Simulation summary

formula  space group  functional  remark  result
CaNi2P2  I4/mmm, tetragonal  DFT (r2SCAN)  -  unit cell volume 140.8 Å³; number of formula units Z 2
In2AsSb  Pmm2, orthorhombic  DFT-PBEsol  -  unit-cell volume (12 atoms) 375.5 Å³
La2ZnSi  Fm-3m  DFT (r2SCAN)  -  unit cell volume 412.8 Å³; number of formula units Z 4
Ba2TiRuO6  Amm2, orthorhombic  DFT-PBE  -  unit-cell volume (20 atoms) 260.6 Å³
KNO3 phase IV  Pnma, orthorhombic  MACE-MPA-0 (machine-learned potential)  doubtful: it relaxed to a cell whose proportions differ from the given one's by over 8%  unit cell volume (Z = 4) 339.7 Å³
Ca3Mo2O7  Cmc2_1, orthorhombic  r2SCAN+U  -  cell volume (Z = 4) 609.1 Å³; volume per atom 12.69 Å³
Ba5BiP2  I4/mcm  r2SCAN+rVV10  -  conventional cell volume 1220 Å³; number of atoms in the cell 32; volume per atom 38.14 Å³
Os2Pt  P-3m1, trigonal  DFT (r2SCAN)  -  unit cell volume (Z = 3) 130.0 Å³
LaYNb2O8  P2, monoclinic  DFT-PBEsol  -  unit cell volume 153.0 Å³; number of atoms in the cell 12
In2Te3  Cc  vdW-DF-cx  -  conventional cell volume (20 atoms) 725.7 Å³
RbBiO2  C2/c, monoclinic  DFT-PBE  -  volume of the unit cell (16 atoms) 366.6 Å³; volume per atom 22.92 Å³
SnSiO4  I4_1/a, tetragonal  BLYP  -  unit-cell volume 256.7 Å³; number of formula units Z 4; volume per atom 10.70 Å³
Al3GaP4S12Se4  P1  DFT (r2SCAN)  -  volume of the conventional unit cell 569.9 Å³; number of atoms in the cell 24
Zr2PdSb3  P-4m2, tetragonal  DFT (LDA)  -  cell volume V (6 atoms) 127.8 Å³
Sc2OsCu  P4/mmm, tetragonal  hybrid DFT (HSE06)  -  cell volume (Z = 1) 68.67 Å³
In2GaPSb2  I-4m2, tetragonal  vdW-DF-cx  -  cell volume 355.9 Å³; number of atoms in the cell 12; volume per atom 29.66 Å³